Q: What does DFT-r2SCAN give for SnGaSc2 [P21/m]?
A: The 11 component of the elastic stiffness tensor in Voigt notation is 161 GPa, the 12 component of the elastic stiffness tensor in Voigt notation is 38.6 GPa, the 13 component of the elastic stiffness tensor in Voigt notation is 50.5 GPa, the 22 component of the elastic stiffness tensor in Voigt notation is 146 GPa, the 23 component of the elastic stiffness tensor in Voigt notation is 54.7 GPa and the 33 component of the elastic stiffness tensor in Voigt notation is 126 GPa.

Q: What does DFT-r2SCAN give for CuLaTeS [P21/c]?
A: The 11 component of the elastic stiffness tensor in Voigt notation is 105 GPa, the 12 component of the elastic stiffness tensor in Voigt notation is 43.0 GPa, the 13 component of the elastic stiffness tensor in Voigt notation is 44.1 GPa, the 22 component of the elastic stiffness tensor in Voigt notation is 134 GPa, the 23 component of the elastic stiffness tensor in Voigt notation is 45.3 GPa and the 33 component of the elastic stiffness tensor in Voigt notation is 89.7 GPa.

Q: What does r2SCAN+rVV10 give for In3AsS3 [Cm]?
A: The 11 component of the elastic stiffness tensor in Voigt notation is 61.9 GPa, the 12 component of the elastic stiffness tensor in Voigt notation is 12.1 GPa, the 13 component of the elastic stiffness tensor in Voigt notation is 17.1 GPa, the 22 component of the elastic stiffness tensor in Voigt notation is 77.9 GPa, the 23 component of the elastic stiffness tensor in Voigt notation is 23.1 GPa and the 33 component of the elastic stiffness tensor in Voigt notation is 55.8 GPa.

Task: estimate the DFT-r2SCAN result for IrRu6V5 [Immm].
Answer: 11 component of the elastic stiffness tensor in Voigt notation 413 GPa, 12 component of the elastic stiffness tensor in Voigt notation 235 GPa, 13 component of the elastic stiffness tensor in Voigt notation 202 GPa, 22 component of the elastic stiffness tensor in Voigt notation 378 GPa, 23 component of the elastic stiffness tensor in Voigt notation 227 GPa and 33 component of the elastic stiffness tensor in Voigt notation 406 GPa

Task: estimate the DFT-r2SCAN result for HfPdF6 [P-31c].
Answer: 11 component of the elastic stiffness tensor in Voigt notation 46.2 GPa, 12 component of the elastic stiffness tensor in Voigt notation 16.1 GPa, 13 component of the elastic stiffness tensor in Voigt notation 29.9 GPa, 33 component of the elastic stiffness tensor in Voigt notation 73.9 GPa, 44 component of the elastic stiffness tensor in Voigt notation 39.1 GPa and 15 component of the elastic stiffness tensor in Voigt notation -6.3 GPa

Q: What does DFT-r2SCAN give for LiPrW2O8 [P-1]?
A: The 44 component of the elastic stiffness tensor in Voigt notation is 44.7 GPa, the 55 component of the elastic stiffness tensor in Voigt notation is 38.5 GPa, the 66 component of the elastic stiffness tensor in Voigt notation is 39.2 GPa, the 14 component of the elastic stiffness tensor in Voigt notation is 10.1 GPa, the 15 component of the elastic stiffness tensor in Voigt notation is -6.4 GPa and the 16 component of the elastic stiffness tensor in Voigt notation is 8.3 GPa.

Q: What does r2SCAN+rVV10 give for SnInTe3 [P-31m]?
A: The 11 component of the elastic stiffness tensor in Voigt notation is 69.9 GPa, the 12 component of the elastic stiffness tensor in Voigt notation is 25.4 GPa, the 13 component of the elastic stiffness tensor in Voigt notation is 9.8 GPa, the 33 component of the elastic stiffness tensor in Voigt notation is 27.3 GPa, the 44 component of the elastic stiffness tensor in Voigt notation is 4.6 GPa and the 15 component of the elastic stiffness tensor in Voigt notation is 2.1 GPa.

Q: What does DFT-r2SCAN give for ZnRu5Ti4 [P4/mmm]?
A: The 11 component of the elastic stiffness tensor in Voigt notation is 416 GPa, the 12 component of the elastic stiffness tensor in Voigt notation is 132 GPa, the 13 component of the elastic stiffness tensor in Voigt notation is 131 GPa, the 33 component of the elastic stiffness tensor in Voigt notation is 380 GPa, the 44 component of the elastic stiffness tensor in Voigt notation is 86.4 GPa and the 66 component of the elastic stiffness tensor in Voigt notation is 104 GPa.

Task: estimate the DFT-r2SCAN result for Zn3PdLa4 [P4/mmm].
Answer: 11 component of the elastic stiffness tensor in Voigt notation 80.5 GPa, 12 component of the elastic stiffness tensor in Voigt notation 42.4 GPa, 13 component of the elastic stiffness tensor in Voigt notation 42.2 GPa, 33 component of the elastic stiffness tensor in Voigt notation 75.1 GPa, 44 component of the elastic stiffness tensor in Voigt notation 17.5 GPa and 66 component of the elastic stiffness tensor in Voigt notation 31.1 GPa

Task: estimate the r2SCAN+rVV10 result for C10H10ClCrNO3 [P-1].
Answer: 11 component of the elastic stiffness tensor in Voigt notation 17.1 GPa, 12 component of the elastic stiffness tensor in Voigt notation 10.5 GPa, 13 component of the elastic stiffness tensor in Voigt notation 14.6 GPa, 22 component of the elastic stiffness tensor in Voigt notation 16.2 GPa, 23 component of the elastic stiffness tensor in Voigt notation 8.8 GPa and 33 component of the elastic stiffness tensor in Voigt notation 24.4 GPa

Task: estimate the r2SCAN+rVV10 result for C26H14F4I2N6 [P-1].
Answer: 45 component of the elastic stiffness tensor in Voigt notation -2.7 GPa, 46 component of the elastic stiffness tensor in Voigt notation -0.9 GPa and 56 component of the elastic stiffness tensor in Voigt notation 3.6 GPa

Task: estimate the DFT-r2SCAN result for IrRh2W [Ama2].
Answer: 44 component of the elastic stiffness tensor in Voigt notation 182 GPa, 55 component of the elastic stiffness tensor in Voigt notation 148 GPa and 66 component of the elastic stiffness tensor in Voigt notation 145 GPa

Q: What does DFT-r2SCAN give for Cu2RhMg2 [R-3m]?
A: The 11 component of the elastic stiffness tensor in Voigt notation is 183 GPa, the 12 component of the elastic stiffness tensor in Voigt notation is 69.6 GPa, the 13 component of the elastic stiffness tensor in Voigt notation is 59.2 GPa, the 33 component of the elastic stiffness tensor in Voigt notation is 179 GPa, the 44 component of the elastic stiffness tensor in Voigt notation is 31.9 GPa and the 14 component of the elastic stiffness tensor in Voigt notation is -31.4 GPa.

Task: estimate the r2SCAN+rVV10 result for C10H6Cl4O2P2 [P21].
Answer: 44 component of the elastic stiffness tensor in Voigt notation 6.3 GPa, 55 component of the elastic stiffness tensor in Voigt notation 7.2 GPa, 66 component of the elastic stiffness tensor in Voigt notation 7.1 GPa, 15 component of the elastic stiffness tensor in Voigt notation 0.4 GPa, 25 component of the elastic stiffness tensor in Voigt notation 2.4 GPa and 35 component of the elastic stiffness tensor in Voigt notation -2.1 GPa